First-principles data

* FeW3Ta4 (010) (#47), top layer Ta2W2, then Ta2WFe and, on the other side, top layer Ta2WFe, then Ta2W2: DFT (r2SCAN) avg. surface energy γs 2.98 J/m^2, tensile surface stress averaged over both faces and all in-plane directions 3.6 N/m
* ZrAl2BaO6 (#14), (001)-plane biaxial strain: -2.4%: DFT (r2SCAN) effective mass of electrons 0.88 m0
* SnZn4Au5 (#123): DFT (r2SCAN) plasma frequency 7.16 eV, rms electron group velocity at EF 11.4 ×10⁵ m/s, ρ0λ product 11.8 ×10⁻¹⁶ Ω m², minimum plasma energy ħω_p 6.70 eV, Drude plasma energy (maximum over directions) 7.38 eV, figure of merit ρλ along the optimal transport axis 11.4 ×10⁻¹⁶ Ω m²
* ordered Cd0.4Mg0.6S0.2Te0.8 (#160): PET-MAD-S 1.6+D3(BJ) (machine-learned potential) V/N 31.6 A^3/atom